compound & space group & method & formation energy per atom [eV/atom] \\
\hline
AlGa & Cm & DFT-PBEsol & 0.16 \\
titanium tetrachloride (TiCl4) & P2_1/c, #14 & rVV10 & -1.77 \\